Simulation summary

CaTa4O11 (P6322) by r²SCAN -> distance to the next valence band 0.00 eV